Computed values

[r²SCAN] trigonal CaAl2C2 (calcium aluminum carbide) (P-3m1, No. 164): ΔHf = -0.4 eV per atom
[r²SCAN] tetragonal intermetallic CaZn4 (I4/mmm, No. 139): ΔHf = -0.2 eV per atom
[PBEsol+D3(BJ)] rhombohedral ordered Sr0.5Ca0.5O (R-3m, No. 166) (remark: doubtful: it includes the strain energy of another functional's geometry): ΔHf = -3.1 eV per atom
[r²SCAN] tetragonal intermetallic CaYRh2 (P4/mmm, No. 123): ΔHf = -0.6 eV per atom
[PBEsol] tetragonal ordered Sc0.5Ga0.5N (P4/nmm, No. 129): ΔHf = -1.1 eV per atom